{"formula": "TiIr2In", "sg": "P4/mmm", "xc": "DFT-r2SCAN", "unit cell volume (4 atoms) [Å³]": 63.65}
{"formula": "Zr2AuIn3", "sg": "R-3m", "xc": "DFT-PBEsol", "unit cell volume (hexagonal axes) [Å³]": 371.6, "number of atoms in the cell": 18}
{"formula": "SnGeSe2", "sg": "P2_1/m", "xc": "DFT-r2SCAN", "unit cell volume (8 atoms) [Å³]": 213.4}
{"formula": "SnGeSi14", "sg": "R3", "xc": "DFT-PBEsol", "cell volume (hexagonal axes) [Å³]": 901.5, "number of atoms in the cell": 48}